Computed values

With PBE+U, we obtain for CdCoF4 in Cmmm a unit-cell volume of 168.4 Å³ and a number of formula units Z of 2. With r2SCAN meta-GGA, we obtain for BeMgSe4Zn2 in Aem2 a unit-cell volume (Z = 4) of 704.8 Å³. With DFT (PBE), we obtain for NbSi2Ta2V in P3m1 a unit-cell volume of 203.1 Å³ and a number of formula units Z of 2. With r2SCAN meta-GGA, we obtain for BaSeSnTe in Pmm2 a unit-cell volume (Z = 1) of 150.7 Å³. Calculations on BInLi2S4 in I-4 with MACE-MPA-0+D3(BJ) (machine-learned potential) yield a unit-cell volume of 293.8 Å³ and a number of formula units Z of 2. With HSE06 hybrid DFT, we obtain for LiO6ReSr2 in I4/m a unit-cell volume (20 atoms) of 244.0 Å³. With DFT (PBEsol), we obtain for Ga2LiPd in Pm-3m a unit-cell volume of 231.6 Å³ and a number of atoms in the cell of 16. Calculations on PbTe2 in Pa-3 with r²SCAN+rVV10 yield a unit-cell volume (Z = 4) of 453.6 Å³ and a volume per atom of 37.80 Å³. Calculations on Sn7Te8 in P4/mmm with r²SCAN+rVV10 yield a unit-cell volume of 483.6 Å³, a number of formula units Z of 1 and a volume per atom of 32.24 Å³. Calculations on AuLa2LiO2Te2 in P-4m2 with MACE-MPA-0 (machine-learned potential) yield a unit-cell volume of 174.5 Å³, a number of formula units Z of 1 and a volume per atom of 21.81 Å³. Calculations on Al6TiW in P4/mmm with PET-MAD-S 1.6 (machine-learned potential) yield a unit-cell volume (Z = 1) of 120.9 Å³. Calculations on Ga5Ti2Zn in Cmmm with HSE06 hybrid DFT yield a unit-cell volume (Z = 2) of 248.4 Å³ and a volume per atom of 15.53 Å³. Calculations on Ca2GaRh3 in R-3m with DFT (PBEsol) yield a unit-cell volume (hexagonal axes, Z = 3) of 311.9 Å³. Calculations on Ga2SSe in R3m with PET-OMat-S+D3(BJ) (machine-learned potential) yield a unit-cell volume (hexagonal axes) of 276.0 Å³, a number of formula units Z of 3 and a volume per atom of 23.00 Å³. With r²SCAN+rVV10, we obtain for WB2PS3 in P-3m1 a unit-cell volume (Z = 2) of 212.0 Å³. Calculations on Al2BaO6Zr in R32 with SevenNet-l3i5 (machine-learned potential) yield a unit-cell volume (hexagonal axes, Z = 3) of 334.3 Å³.